First-principles data

According to r²SCAN+U, BaFe₂Nb₂O₉ [#42] has an oxygen 2p occupation number per atom of 5.0 and a DOS-weighted average of E − E_VBM over occupied O 2p states of -2.67 eV.